When ordered LaMg1.5Zn0.5 in P63/mmc is calculated with r2SCAN, the unit cell volume is 311.5 Å³ and the number of atoms in the cell is 12.
We ran r2SCAN on TlBiF6 in R-3 and found that its cell volume V (hexagonal axes, Z = 3) is 397.4 Å³.